Crystal; Space group; Case; Theory; Result
ZnSrOTe; Cmc21, no. 36; -; PBEsol; effective mass of electrons 0.19 m0
Ba3CaBi2O9; P-3m1; (01-12) surface, ending in half a plane of O over BaBi, from the bulk band edges; r2SCAN; CBM depth below vacuum 5.06 eV
ScRbGeBr6; P312, no. 149; -; sX-LDA; calculated direct gap Eg,dir 3.716 eV
GaPd2Y; Pnma, no. 62; (201) facet; r2SCAN; γ_surf 1.37 J/m^2